{"formula": "Sr3Rh4Si4", "sg": "I-43m, No. 217", "xc": "r2SCAN", "mean Bader basin volume (Sr) [Å³]": 18.1, "mean Bader basin volume (Rh) [Å³]": 22.1, "mean Bader basin volume (Si) [Å³]": 18.4}
{"formula": "TaNbMn", "sg": "I4mm, No. 107", "xc": "r2SCAN", "mean Bader basin volume (Ta) [Å³]": 16.7, "mean Bader basin volume (Nb) [Å³]": 15.5, "mean Bader basin volume (Mn) [Å³]": 14.4}
{"formula": "Mn2PtBr8", "sg": "C2/m", "xc": "r2SCAN+U+rVV10", "mean Bader basin volume (Mn) [Å³]": 14.4, "mean Bader basin volume (Pt) [Å³]": 16.3, "mean Bader basin volume (Br) [Å³]": 34.6}
{"formula": "Y6RhAg5", "sg": "Cmmm, No. 65", "xc": "r2SCAN", "mean Bader basin volume (Y) [Å³]": 16.7, "mean Bader basin volume (Rh) [Å³]": 31.2, "mean Bader basin volume (Ag) [Å³]": 29.2}
{"formula": "Fr3PaSe8", "sg": "I-42m, No. 121", "xc": "r2SCAN+rVV10", "mean Bader basin volume (Fr) [Å³]": 43.7, "mean Bader basin volume (Pa) [Å³]": 19.4, "mean Bader basin volume (Se) [Å³]": 36.4}
{"formula": "Ag2Zn7", "sg": "Cmcm", "xc": "r2SCAN", "mean Bader basin volume (Ag) [Å³]": 17.8, "mean Bader basin volume (Zn) [Å³]": 13.8}
{"formula": "BaMo6Te6", "sg": "P-6, No. 174", "xc": "r2SCAN+rVV10", "mean Bader basin volume (Ba) [Å³]": 27.1, "mean Bader basin volume (Mo) [Å³]": 15.3, "mean Bader basin volume (Te) [Å³]": 38.4}
{"formula": "Ra2MgTeO6", "sg": "Fm-3m, No. 225", "xc": "r2SCAN", "mean Bader basin volume (Ra) [Å³]": 23.7, "mean Bader basin volume (Mg) [Å³]": 5.1, "mean Bader basin volume (Te) [Å³]": 8.5, "mean Bader basin volume (O) [Å³]": 13.5}
{"formula": "C30H36Cl4Mn2N6", "sg": "P-1, No. 2", "xc": "r2SCAN+rVV10", "mean Bader basin volume (N) [Å³]": 11.7, "mean Bader basin volume (H) [Å³]": 6.5, "mean Bader basin volume (Mn) [Å³]": 12.2, "mean Bader basin volume (C) [Å³]": 9.5, "mean Bader basin volume (Cl) [Å³]": 36.8}
{"formula": "RaPa2N4", "sg": "Fd-3m", "xc": "r2SCAN", "mean Bader basin volume (Ra) [Å³]": 31.6, "mean Bader basin volume (Pa) [Å³]": 17.9, "mean Bader basin volume (N) [Å³]": 16.8}
{"formula": "BaMg8Ag4", "sg": "I4/mmm", "xc": "r2SCAN", "mean Bader basin volume (Ba) [Å³]": 28.9, "mean Bader basin volume (Mg) [Å³]": 12.3, "mean Bader basin volume (Ag) [Å³]": 40.0}
{"formula": "ScPd5Te", "sg": "P4/mmm, No. 123", "xc": "r2SCAN", "mean Bader basin volume (Sc) [Å³]": 9.9, "mean Bader basin volume (Pd) [Å³]": 18.1, "mean Bader basin volume (Te) [Å³]": 21.4}